First-principles data

compound & symmetry & system & functional & result \\
\hline
Hg0.5Zn0.125Cd0.375Te/Cd0.3125Mg0.6875Te on CdTe(001) & - & - & HSE06 + SOC & CBO (Cd$_{0.3125}$Mg$_{0.6875}$Te − Hg$_{0.5}$Zn$_{0.125}$Cd$_{0.375}$Te) 1.186 eV; VBO (Hg$_{0.5}$Zn$_{0.125}$Cd$_{0.375}$Te − Cd$_{0.3125}$Mg$_{0.6875}$Te) 0.690 eV; calculated band gap E$_g$ of Hg$_{0.5}$Zn$_{0.125}$Cd$_{0.375}$Te 0.438 eV; calculated band gap E$_g$ of Cd$_{0.3125}$Mg$_{0.6875}$Te 2.313 eV \\
lithium tetrafluoroaurate & C2/c, monoclinic & missing F atom, 8f site, fractional coordinates 0.13, 0.34, 0.18 & HSE06 & charge-state transition level (0/+) referenced to the VBM 1.83 eV; donor ionization energy (0/+) 2.51 eV; acceptor ionization energy (-/0) 4.20 eV \\